Calculated properties

Task: estimate the r2SCANh result for AgInGa14O24 (P1).
Answer: unit cell volume (40 atoms) 432.4 Å³

Task: estimate the vdW-DF3-opt1 result for trigonal Cd<sub>3</sub>N<sub>2</sub> (P-3m1, trigonal).
Answer: unit cell volume (5 atoms) 75.63 Å³ and volume per atom 15.13 Å³

Q: What does r²SCAN give for Zn4TeS3 (P-43m)?
A: The unit cell volume is 173.3 Å³, the number of formula units Z is 1 and the volume per atom is 21.66 Å³.

Task: estimate the LDA result for tetragonal Hf<sub>2</sub>WRu (P4/mmm, tetragonal).
Answer: unit cell volume 67.12 Å³, number of atoms in the cell 4 and volume per atom 16.78 Å³